Simulation summary

Compound & Space group & Method & Result \\
\hline
Nb$_{2}$YRb$_{3}$O$_{8}$ & P$\bar{3}$m1 & r²SCAN & effective mass of electrons in the (001) plane 0.90 m0; effective mass of electrons along the crystallographic c axis 2.1 m0 \\
Ra4CmIr3O12 & C2/m & r²SCAN & ΔE$_{f}$ with SOC -2.153 eV atom⁻¹ \\
BaCaZnMg & F-43m & HSE06 & density of states N(E) averaged over approximately E$_{F}$ ± 0.2 eV 0.716 states/eV per atom; Fermi velocity averaged over the Fermi surface 4.439 10⁵ m/s \\
Cs2RhF6 & P-3m1 & LDA & net magnetic moment μ 0.11 μB/atom \\